{"compound": "NbSc2Si2V", "space_group": "P-4m2, tetragonal", "method": "GGA-PBEsol", "density of states N(E) averaged over approximately EF ± 0.4 eV [states/eV per atom]": 0.821, "degree of spin polarisation around EF [%]": 0.43, "maximum zone-centre phonon frequency ω_max of the modelled cell [1/cm]": 364.4, "mixing enthalpy with respect to P4/nmm ScNbSi and P4/nmm ScVSi [meV per atom]": 1.648}
{"compound": "ClHfI2", "space_group": "Ama2, orthorhombic", "method": "optPBE-vdW", "remark": "doubtful", "density of states N(E) averaged over approximately EF ± 0.4 eV [states/eV per atom]": 0.523}